[GGA-PBE] MgC₂O₄ (magnesium oxalate) (space group P2₁/c): unit cell volume (14 atoms) = 151.1 Å³
[vdW-DF-cx] beta-AgI (space group P63mc): unit cell volume = 136.9 Å³, number of atoms in the cell = 4
[r2SCAN meta-GGA] NiBiO₄ (space group I4₁md): unit cell volume (Z = 4) = 279.0 Å³
[GGA-PBEsol] Sr3VN3 (space group Cmcm): unit cell volume = 512.5 Å³, number of atoms in the cell = 28
[r2SCAN+rVV10] Rb₂CrSe₃ (space group C2/m): unit cell volume (24 atoms) = 784.6 Å³
[GGA-PBEsol] VB₃ (space group R3̄m): unit cell volume (hexagonal axes, Z = 6) = 184.3 Å³, volume per atom = 7.678 Å³
[MACE-MPA-0 (machine-learned potential)] WHf₃O₈ (space group C222): unit cell volume = 341.0 Å³, number of atoms in the cell = 24, volume per atom = 14.21 Å³
[r2SCAN meta-GGA] Ca₈La₄Ni₃Ti₆N₁₈ (space group C2/m): unit cell volume (Z = 2) = 1149 Å³
[N12] Rb₃CrS₄ (space group I4̄3m): unit cell volume = 493.4 Å³, number of atoms in the cell = 16, volume per atom = 30.84 Å³
[r2SCAN meta-GGA] KInSe2 (space group P-3m1): unit cell volume = 109.6 Å³, number of formula units Z = 1, volume per atom = 27.40 Å³
[r2SCAN meta-GGA] Cu₂CdSnTeS₃ (space group Cm): unit cell volume = 371.4 Å³, number of atoms in the cell = 16
[r2SCAN meta-GGA] FePdNi₆ (space group P4/mmm): unit cell volume = 90.39 Å³, number of formula units Z = 1, volume per atom = 11.30 Å³
[GGA-PBEsol] tremolite Ca₂Mg₅Si₈O₂₂(OH)₂: unit cell volume (Z = 2) = 911.8 Å³
[HSE06 hybrid DFT] LiMn₄GaSe₆ (space group P6₃): unit cell volume (24 atoms) = 603.8 Å³, volume per atom = 25.16 Å³
[PBE+D3(BJ)] BiTaS2Se2 (space group Cm): unit cell volume = 284.3 Å³, number of atoms in the cell = 12
[r2SCAN meta-GGA] NaRa₃RuO₆ (space group R3̄c): unit cell volume (hexagonal axes, 66 atoms) = 1131 Å³